First-principles data

optB86b-vdW gives Al6Ge2Ru in P-62m a volume of the unit cell of 151.0 Å³ and a number of formula units Z of 1.
PBE gives CuLiS in P6_3/mmc a cell volume V (Z = 2) of 90.96 Å³.
MACE-MPA-0+D3(BJ) (machine-learned potential) predicts that HfLi2O6Te in R3 has a unit cell volume (hexagonal axes) of 323.0 Å³, a number of formula units Z of 3 and a volume per atom of 10.77 Å³.
r²SCAN gives Sc2Zn in Cmcm a volume of the unit cell of 245.7 Å³, a number of atoms in the cell of 12 and a volume per atom of 20.47 Å³.
HSE06 predicts that CdCu2SiTe4 in I-4 has a unit-cell volume of 454.6 Å³ and a number of formula units Z of 2.
PET-OMat-S (machine-learned potential) gives Mn2Ag3Al in P4mm a unit cell volume (6 atoms) of 96.69 Å³.
PBEsol gives CdMgS4Zn2 in P-42m a cell volume V (8 atoms) of 170.5 Å³.
r²SCAN gives AlRhSr in I4/mmm a unit cell volume (48 atoms) of 1294 Å³.
r²SCAN gives InKS2 in P6_3/mmc a unit cell volume (Z = 2) of 192.0 Å³.
r²SCAN predicts that ClCu2IN2 in Pmn2_1 has a unit cell volume of 272.4 Å³ and a number of atoms in the cell of 12.
r²SCAN+rVV10 predicts that Ru5Ta in P-62m has a unit cell volume of 84.47 Å³, a number of atoms in the cell of 6 and a volume per atom of 14.08 Å³.
r²SCAN gives Ca3Au2Zn2Sb4 in P-3m1 a conventional cell volume of 283.8 Å³ and a number of formula units Z of 1.